Simulation summary

## Ga4GeSb2Te (I-42m, #121), temperature: 600, bands: hse06, carriers: electrons, doping: 19
AMSET without the carriers' screening of phonons (r2SCAN's bands fitted to HSE06's, with spin-orbit coupling) results
Fröhlich scattering rate for electrons in the pristine material at 600 K: 13.6 per ps
AMSET-predicted Seebeck coefficient α at 600 K for 10¹⁹ cm⁻³ electron doping: -240 uV/K